Computed values

When SrMgInGe2 in I-4m2, No. 119 is calculated with r²SCAN, the Sr 4d projected DOS at the Fermi level (states/eV per Sr atom) is 0.26, the In 5s projected DOS at the Fermi level (states/eV per In atom) is 0.070, the In 5p projected DOS at the Fermi level (states/eV per In atom) is 0.22, the Ge 4s projected DOS at the Fermi level (states/eV per Ge atom) is 0.070 and the Ge 4p projected DOS at the Fermi level (states/eV per Ge atom) is 0.38.
When LiTlCd2Br6 in C2/c, No. 15 is calculated with r2SCAN+rVV10, the principal component of the electric field gradient at the cadmium site is 3.53 ×10²¹ V/m² and the η of the EFG at Cd is 0.80.
When Fe8Rh3Mn2Ni3 in Amm2 is calculated with MACE-MPA-0 (machine-learned potential), the bulk elastic modulus is 149 GPa.
When the (001) surface of Cs2WSe4 in Pnma is calculated with r2SCAN+rVV10, the surface IP is 4.9 eV.